Simulation summary

At the r2SCAN with HSE06 band edges level, N on the O site in cubic Zn<sub>2</sub>Ti<sub>3</sub>O<sub>8</sub> (8c site (0.39, 0.39, 0.39)) (remark: further charges may be stable) shows a zero phonon line (electron capture at charge 0) of 2.90 eV, a relaxation energy (electron capture at charge 0) of 1.12 eV, a mean phonon energy (electron capture at charge 0) of 65 meV, a lower bound on the Huang Rhys factor (electron capture at charge 0) of 17.3, a classical barrier to nonradiative capture (electron capture at charge 0) of 0.71 eV and an emission peak if radiative (electron capture at charge 0) of 1.78 eV. At the r²SCAN level, GdCo2B2 (space group I4/mmm) shows an electrons per atom (filled shells, B 2p) of 2.5 and a band centre from the Fermi level (filled shells, B 2p) of -3.47 eV. According to r²SCAN, CsTc(SO4)2 (space group P-3) has a magnetisation of 0.13 T. According to r2SCAN+rVV10, P63/mmc Cr2AlC(0001) on R-3c InF3(0001) has a shortest distance across of 1.69 Å and an interface dipole of -0.749 eV.